{"formula": "tetragonal Ag₂BeGeSe₄", "sg": "I-4, #82", "case": "antisite Se on the Ge sublattice (Se_Ge)", "xc": "r²SCAN with HSE06 band edges", "remark": "further charges may be stable", "emission bandwidth at 300 K for hole capture by a center of charge -1 [eV]": 0.37}
{"formula": "tetragonal ZnBeSi₂N₄", "sg": "I-4, #82", "case": "vacant Zn site (Va_Zn)", "xc": "r²SCAN with HSE06 band edges", "full width at half maximum of the emission band at 300 K for electron capture at charge -1 [eV]": 0.64}
{"formula": "orthorhombic barium aluminum oxide BaAl₄O₇", "sg": "Pnma, #62", "case": "substitutional K on the Ba site (K_Ba)", "xc": "r²SCAN with HSE06 band edges", "remark": "further charges may be stable", "full width at half maximum of the emission band at 300 K for electron capture at charge 0 [eV]": 0.80}
{"formula": "monoclinic LaVO₄", "case": "interstitial O (Oᵢ)", "xc": "r²SCAN with HSE06 band edges", "emission bandwidth at 300 K for hole capture by a center of charge -2 [eV]": 0.70}
{"formula": "wurtzite GaN", "sg": "P63mc", "case": "Bi on Ga's site", "xc": "r²SCAN with HSE06 band edges", "remark": "further charges may be stable", "emission bandwidth at 300 K for hole capture by a center of charge 0 [eV]": 0.47}
{"formula": "tetragonal Li₈N₂Se", "sg": "I4₁md, #109", "case": "substitutional C on the N site (C_N)", "xc": "r²SCAN with HSE06 band edges", "emission bandwidth at 300 K for hole capture by a center of charge -1 [eV]": 0.51}
{"formula": "monoclinic V₂Te₂O₉", "sg": "P2₁/c, #14", "case": "interstitial vanadium", "xc": "r²SCAN with HSE06 band edges", "remark": "further charges may be stable", "full width at half maximum of the emission band at 300 K for electron capture at charge +5 [eV]": 0.46}
{"formula": "tetragonal cadmium beryllium sulfide Cd₃BeS₄", "sg": "I-42m, #121", "case": "antisite Cd on the S sublattice (Cd_S)", "xc": "r²SCAN with HSE06 band edges", "emission bandwidth at 300 K for hole capture by a center of charge +1 [eV]": 0.41}
{"formula": "LiVO2(TeO3)", "sg": "P212121", "case": "Mg on Li's site", "xc": "r²SCAN with HSE06 band edges", "emission bandwidth at 300 K for hole capture by a center of charge 0 [eV]": 0.65}
{"formula": "monoclinic Ca₃Ge₂As₄", "sg": "P2₁/c, #14", "case": "substitutional Si on the As site (Si_As), 4e (0.49, 0.2, 0.77)", "xc": "r²SCAN with HSE06 band edges", "full width at half maximum of the emission band at 300 K for electron capture at charge 0 [eV]": 0.27}
{"formula": "2H delafossite YCuO₂", "case": "H in an interstitial position (Hᵢ)", "xc": "r²SCAN with HSE06 band edges", "emission bandwidth at 300 K for hole capture by a center of charge -1 [eV]": 0.46}
{"formula": "triclinic strontium molybdenum nitride Sr₅Mo₂N₇", "sg": "P-1, #2", "case": "substitutional O on the N site (O_N), lattice site 2i, frac. coords [0.47, 0.35, 0.42]", "xc": "r²SCAN with HSE06 band edges", "remark": "further charges may be stable", "emission bandwidth at 300 K for hole capture by a center of charge 0 [eV]": 0.54}